Computed values

Cu(001) in contact with Zr-terminated CaZrO₃(010); r2SCAN+rVV10 with HSE06 band edges; electron barrier 2.21 eV
Cu(110) contact on SrTa₂O₆(001); r2SCAN+rVV10 with HSE06 band edges (remark: this method failed a lab check: a barrier's change between two metals on one substrate); electron barrier 0.471 eV; hole barrier 4.33 eV
YTe on ZnO(0001); r2SCAN with HSE06 band edges (remark: this method failed its lab check); electron barrier -0.31 eV; hole barrier 2.81 eV
W(110) in contact with Nb₂O₅(110); r2SCAN+rVV10 with HSE06 band edges; electron barrier 0.41 eV
Mo₂GaC(0001) contact on CrCl₃(0001); r2SCAN+rVV10 with HSE06 band edges (remark: this method failed a lab check: a barrier's change between two metals on one substrate); electron barrier 0.902 eV; hole barrier 3.01 eV
Pb(001) in contact with MgF₂(100); r2SCAN+rVV10 with HSE06 band edges; electron barrier 1.91 eV
PtGe deposited on SiGe(100); r2SCAN with HSE06 band edges; electron barrier 0.89 eV; hole barrier 0.14 eV
F in an interstitial site at the interface between TiSi(111) and the Si(001) substrate, 1.12×10¹⁴ cm⁻²; DFT (r2SCAN) (remark: another sort of site lies lower; a nearly equal site gives another shift; an idealized interface; this method failed its lab check); electron barrier 0.32 eV; hole barrier 0.46 eV
P4/mmm MnGa(001) on F-43m TaRuSb(100); r2SCAN+rVV10 with HSE06 band edges (remark: this method failed a lab check: a barrier's change between two metals on one substrate); electron barrier 0.65 eV; hole barrier 0.59 eV
NbPd₃ deposited on diamond(110); r2SCAN with HSE06 band edges (remark: this method failed its lab check); electron barrier 4.29 eV; hole barrier 1.00 eV
Pd₃S(110) contact on Ba₃P₄(100); r2SCAN+rVV10 with HSE06 band edges (remark: this method failed a lab check: a barrier's change between two metals on one substrate); electron barrier 0.53 eV; hole barrier 0.54 eV
ErGa₂ deposited on 4H-SiC(0001); r2SCAN with HSE06 band edges (remark: this method failed its lab check; 4f levels left out); electron barrier 1.55 eV; hole barrier 1.59 eV
Bi on diamond(111); r2SCAN with HSE06 band edges (remark: this method failed its lab check); electron barrier 4.09 eV; hole barrier 1.21 eV
ML GeSe in contact with Al(110); r2SCAN+rVV10 with HSE06 band edges (remark: the sheet didn't stay whole; this method failed a lab check: a barrier's change between two contacts, against spectra); electron barrier 0.797 eV; hole barrier 1.074 eV
P-6m2 WC(10-10) on P63mc BeO(11-20); r2SCAN+rVV10 with HSE06 band edges (remark: this method failed a lab check: a barrier's change between two metals on one substrate); electron barrier 5.00 eV; hole barrier 4.60 eV
VNi2Ga on Cd2SeTe(110); r2SCAN with HSE06 band edges (remark: this method failed its lab check); electron barrier -0.24 eV; hole barrier 1.34 eV
Au(110) contact on MoO₃(100); r2SCAN+rVV10 with HSE06 band edges (remark: this method failed a lab check: a barrier's change between two metals on one substrate); electron barrier 0.28 eV; hole barrier 2.93 eV
Sc deposited on BAs(001); r2SCAN with HSE06 band edges (remark: this method failed a lab check: a barrier's change between two contacts on one III–V crystal; this method failed a lab check: a barrier's change between two nitrides or other such compounds on Si or Ge); electron barrier 0.748 eV; hole barrier 1.01 eV
CoPt(101) contact on SrCaSn(100); r2SCAN+rVV10 with HSE06 band edges (remark: this method failed a lab check: a barrier's change between two metals on one substrate); electron barrier 0.178 eV; hole barrier 0.442 eV
In deposited on Si(110); r2SCAN with HSE06 band edges; electron barrier 0.713 eV; hole barrier 0.406 eV; vs measured: In on Si: Schottky barrier for electrons = 0.66 eV (n-type Si, electrochemically deposited polycrystalline metal, I-V)
TaB(001) contact on MoSe₂(0001); r2SCAN+rVV10 with HSE06 band edges (remark: this method failed a lab check: a barrier's change between two metals on one substrate); electron barrier 0.40 eV; hole barrier 1.00 eV
VPd₂ deposited on 6H-SiC(0001); r2SCAN with HSE06 band edges (remark: this method failed its lab check); electron barrier 1.12 eV; hole barrier 1.79 eV
ML InSe in contact with Ti(101̄0); r2SCAN+rVV10 with HSE06 band edges (remark: the sheet didn't stay whole; this method failed a lab check: a barrier's change between two contacts, against spectra); electron barrier 0.926 eV; hole barrier 1.486 eV
MnIr(112) contact on GdGaO₃(100); r2SCAN+rVV10 with HSE06 band edges (remark: this method failed a lab check: a barrier's change between two metals on one substrate; 4f levels left out); electron barrier 2.69 eV; hole barrier 3.13 eV